First-principles data

At the SCAN level, Ba(IO3)2·H2O (space group C2/c) shows a calculated minimum direct energy gap of 4.17 eV.
According to HSE06, GaSnSe2 (space group P3m1) has a calculated minimum direct energy gap of 0.75 eV and a calculated band gap including spin-orbit coupling of 0.73 eV.
At the HSE06 level, C9H14O6 (space group P2_1) shows a calculated minimum direct energy gap of 5.99 eV and a calculated band gap including spin-orbit coupling of 5.98 eV.
At the r2SCAN+U level, cadmium cobaltite spinel shows a calculated minimum direct energy gap of 2.57 eV.
According to HSE06, Zn7Al2Sn2GeTe8 (space group P-4m2) has a calculated minimum direct energy gap of 0.52 eV and a calculated band gap including spin-orbit coupling of 0.37 eV.
According to HSE06, SrGaSiH (space group P3m1) has a calculated minimum direct energy gap of 1.73 eV and a calculated band gap including spin-orbit coupling of 0.96 eV.
At the HSE06 level, calcium iodide (space group P-3m1) shows a calculated minimum direct energy gap of 5.20 eV.
At the HSE06 level, NaU3O5S3 (space group P-62m) shows a calculated minimum direct energy gap of 1.85 eV.
According to r2SCAN+rVV10, Mg2ZnSeS2 (space group Cmc2_1) has a calculated minimum direct energy gap of 3.36 eV.
According to GW (G0W0 from r2SCAN), Mg2Al2Te2Se3 (space group P-3m1) has a calculated minimum direct energy gap of 3.63 eV, a quasiparticle renormalization factor Z at the VBM of 0.78, a quasiparticle weight at the conduction band minimum of 0.80, a calculated band gap including spin-orbit coupling of 3.09 eV and a calculated direct gap Eg,dir with spin-orbit coupling included of 3.60 eV.
In experiments on Ba0.4Sr0.6Nb2O6 (alloy, tetragonal tungsten bronze, P4bm), the optical gap is 3.85 eV (single crystal, spectroscopic ellipsometry). According to r2SCAN, ordered Ba0.4Sr0.6Nb2O6 (space group P1) has a calculated minimum direct energy gap of 3.20 eV.
According to HSE06, Bi2ZnCrO6 (space group P1) has a calculated minimum direct energy gap of 2.21 eV and a calculated band gap including spin-orbit coupling of 1.87 eV.
Experimentally, MgO (Fm-3m) has a band gap of 7.83 eV and a density of 3.56 g/cm³ (periclase). At the HSE06 level, MgO (space group Fm-3m) shows a calculated minimum direct energy gap of 6.56 eV, a D_calc of 3.61 g/cc and an energy above the lowest-energy combination of other phases of -1504 meV atom⁻¹.
At the r2SCAN+rVV10 level, C5H5Br2N (space group Pca21) shows a calculated minimum direct energy gap of 2.77 eV.
Experiment gives WO3 (P21/c) a smallest direct gap of 3.5 eV (direct optical gap, photoelectrochemical) and a band gap of 2.7 eV. At the GW (G0W0 from r2SCAN) level, tungsten trioxide (space group Cmcm) shows a calculated minimum direct energy gap of 3.11 eV, a quasiparticle renormalization factor Z at the VBM of 0.73, a quasiparticle weight at the conduction band minimum of 0.79, a calculated band gap including spin-orbit coupling of 2.88 eV and a calculated direct gap Eg,dir with spin-orbit coupling included of 3.09 eV.
At the HSE06 level, Cd13Br24 (space group P-3) shows a calculated minimum direct energy gap of 1.27 eV.
At the HSE06 level, ordered Ba0.5Ca0.5Te (space group R-3m) shows a calculated minimum direct energy gap of 2.94 eV and a calculated band gap including spin-orbit coupling of 1.88 eV.
At the HSE06 level, C3H7NO2 (space group Pna21) shows a calculated minimum direct energy gap of 6.95 eV and a calculated band gap including spin-orbit coupling of 6.93 eV.
At the HSE06 level, C12H14Cl2N2OSZn (space group P-1) shows a calculated minimum direct energy gap of 3.90 eV and a calculated band gap including spin-orbit coupling of 3.86 eV.
According to HSE06, CaGeO3 wollastonite (space group P-1) has a calculated minimum direct energy gap of 5.55 eV.
According to HSE06, C11H8Br3O7Re (space group P-1) has a calculated minimum direct energy gap of 2.68 eV, a calculated band gap including spin-orbit coupling of 2.65 eV and a calculated direct gap Eg,dir with spin-orbit coupling included of 2.66 eV.
According to r2SCAN+U, Mo9O25 (space group Pc) has a calculated minimum direct energy gap of 0.71 eV.
At the HSE06 level, Rb2CaTa2O7 (space group I4/mmm) shows a calculated minimum direct energy gap of 4.17 eV, a calculated band gap including spin-orbit coupling of 3.58 eV and a calculated direct gap Eg,dir with spin-orbit coupling included of 4.08 eV.
At the HSE06 level, Sr2MnN3 (space group P-1) shows a calculated minimum direct energy gap of 1.75 eV.
According to HSE06, Li4SrN2 (space group I4_1/amd) has a calculated minimum direct energy gap of 2.07 eV and a calculated band gap including spin-orbit coupling of 1.83 eV.
According to r2SCAN, RbCdZrF7 (space group Cmcm) has a calculated minimum direct energy gap of 6.13 eV.
According to HSE06, Ra2OsO6 (space group Fm-3m) has a calculated minimum direct energy gap of 2.34 eV, a calculated band gap including spin-orbit coupling of 2.29 eV and a calculated direct gap Eg,dir with spin-orbit coupling included of 2.31 eV.
At the HSE06 level, C7H4Ag2O6S (space group C2/c) shows a calculated minimum direct energy gap of 3.99 eV and a calculated band gap including spin-orbit coupling of 3.94 eV.
According to HSE06, TlAc2US6 (space group R3) has a calculated minimum direct energy gap of 1.96 eV.
At the HSE06 level, V3OF11 (space group P1) shows a calculated minimum direct energy gap of 2.98 eV.
According to an optimally tuned hybrid with spin-orbit coupling, LiSrBO3 (space group P2_1/c) (r2SCAN-optimized structure) has a calculated minimum direct energy gap of 8.25 eV.
At the HSE06 level, Bi3MnS6 (space group P2_1/m) shows a calculated minimum direct energy gap of 1.15 eV and a calculated band gap including spin-orbit coupling of 1.00 eV.